| Compound | Symmetry | Functional | Phonon-limited electrical resistivity at 300 K in the lowest-resistivity direction [micro-ohm cm] |
|---|---|---|---|
| Ni2Si3 | P63/mmc, No. 194 | DFT-r2SCAN | 8.25 |